DFT results

Sr-Mg-Zn-Sn compound SrMgZnSn2 (P4/nmm) / r2SCAN meta-GGA / Mg NQCC (absolute value): 2.04 MHz / maximum magnesium nuclear quadrupole resonance (NQR) frequency: 0.613 MHz / Vzz at the Zn nucleus: -2.78 ×10²¹ V/m² / Zn quadrupolar asymmetry parameter ηQ: 0.00 / Zn NQCC (absolute value): 8.21 MHz / maximum zinc nuclear quadrupole resonance (NQR) frequency: 2.46 MHz
TiNi3 (P63/mmc) / r2SCAN meta-GGA / Ni NQCC (absolute value): 11.7 MHz / maximum nickel nuclear quadrupole resonance (NQR) frequency: 6.07 MHz
Zr-Zn-Al compound Zr3Zn2Al (P4/mmm) / r2SCAN meta-GGA / Al NQCC (absolute value): 8.43 MHz / maximum aluminum nuclear quadrupole resonance (NQR) frequency: 2.53 MHz
C12H16Cs2N12O16Zn (C2/m) / r2SCAN+rVV10 / Zn NQCC (absolute value): 4.72 MHz / maximum zinc nuclear quadrupole resonance (NQR) frequency: 1.33 MHz
AlCsO4Si (Pna2_1) / r2SCAN meta-GGA / Al NQCC (absolute value): 0.796 MHz / maximum aluminum nuclear quadrupole resonance (NQR) frequency: 0.233 MHz / Vzz at the Si nucleus: 0.161 ×10²¹ V/m² / Si quadrupolar asymmetry parameter ηQ: 0.90
KNaCdO2 (potassium sodium cadmium oxide) (C2/c) / r2SCAN meta-GGA / O NQCC (absolute value): 2.59 MHz / maximum oxygen nuclear quadrupole resonance (NQR) frequency: 0.775 MHz
HfPd14In (P4/mmm) / r2SCAN meta-GGA / In NQCC (absolute value): 18.7 MHz / maximum indium nuclear quadrupole resonance (NQR) frequency: 3.12 MHz
NiSbS (nickel antimony sulfide) (Pmn2_1) / r2SCAN meta-GGA / Sb NQCC (absolute value): 380 MHz / maximum antimony nuclear quadrupole resonance (NQR) frequency: 113 MHz / Vzz at the S nucleus: 5.90 ×10²¹ V/m² / S quadrupolar asymmetry parameter ηQ: 0.86 / S NQCC (absolute value): 9.90 MHz / maximum sulfur nuclear quadrupole resonance (NQR) frequency: 5.53 MHz
B2BiFeO6 (R-3) / r2SCAN+U / O NQCC (absolute value): 4.12 MHz / maximum oxygen nuclear quadrupole resonance (NQR) frequency: 1.20 MHz
Ac(CN2)F (Cmcm) / r2SCAN meta-GGA / N NQCC (absolute value): 0.562 MHz / maximum nitrogen nuclear quadrupole resonance (NQR) frequency: 0.530 MHz / Vzz at the F nucleus: -3.48 ×10²¹ V/m² / F quadrupolar asymmetry parameter ηQ: 0.54
Pd5InGe (P4/mmm) / r2SCAN meta-GGA / Ge NQCC (absolute value): 4.20 MHz / maximum germanium nuclear quadrupole resonance (NQR) frequency: 0.700 MHz
Na2TaCl6 (sodium tantalum chloride) (P2_1/c) / r2SCAN+rVV10 / Ta NQCC (absolute value): 1758 MHz / maximum tantalum nuclear quadrupole resonance (NQR) frequency: 372 MHz
CGe2Ru2Sr2 (C2/m) / r2SCAN meta-GGA / Ru NQCC (absolute value): 25.0 MHz / maximum ruthenium nuclear quadrupole resonance (NQR) frequency: 6.75 MHz / Vzz at the Ge nucleus: 9.49 ×10²¹ V/m² / Ge quadrupolar asymmetry parameter ηQ: 0.66 / Ge NQCC (absolute value): 45.0 MHz / maximum germanium nuclear quadrupole resonance (NQR) frequency: 7.23 MHz
CsNi(CN)2Cl (I4/mmm) / r2SCAN meta-GGA / Cl NQCC (absolute value): 17.4 MHz / maximum chlorine nuclear quadrupole resonance (NQR) frequency: 8.72 MHz
NaAlTeS (Cc) / r2SCAN+rVV10 / S NQCC (absolute value): 10.1 MHz / maximum sulfur nuclear quadrupole resonance (NQR) frequency: 5.68 MHz
KAgCoBr4 (potassium silver cobalt bromide) (I-4) / r2SCAN+U+rVV10 / Br NQCC (absolute value): 116 MHz / maximum bromine nuclear quadrupole resonance (NQR) frequency: 61.4 MHz